formula	symmetry	method	result
Y$_3$PtNi$_2$	#123	PBEsol+DMFT	linear specific heat coefficient γ 10.170 mJ/(mol K²)
K$_2$PaNpSe$_4$	#10	r2SCAN+rVV10	E above hull 19 meV per atom; cohesive energy of the solid 4.73 eV per atom; DOS(E$_F$) 0.32 per eV per atom; bare electronic specific heat coefficient γ 6.08 mJ/(mol K²); calculated density 6.06 g/cc; E$_{form}$ (SOC) -1.650 eV per atom